DFT results

When Y15CrAu16 (Fm-3m) is calculated with GGA-PBEsol, the magnetic moment is 0.00 μB/formula unit.

We ran r²SCAN on α-B₂O₃ and found that its magnetic moment is 0.00 μB/formula unit.

When In5MnPt6 (Immm) is calculated with v2-sregTM (remark: another spin order may be lower), the magnetic moment is 4.41 μB/formula unit.

When the Ca-Au-Bi compound CaAuBi (F4̄3m, No. 216) is calculated with r²SCAN, the magnetic moment is 0.00 μB/formula unit.

We ran r²SCAN on strontium copper oxide (SrCu₂O₂) (I4̄2d, No. 122) and found that its net magnetic moment is 0.00 μB per formula unit.

We ran PBEsol+SOC on the Fe-Rh-Co compound Fe₃RhCo₂ (P4/mmm, No. 123) and found that its total magnetic moment per formula unit is 12.92 μB.

We ran r2SCAN+U on potassium iron oxide (KFeO₂) (I4̄, No. 82) and found that its total spin moment is 0.6 μB/formula unit.

We ran HSE on CaNa₂SiS₄ (P2₁2₁2, No. 18) and found that its magnetic moment is 0.00 μB/formula unit.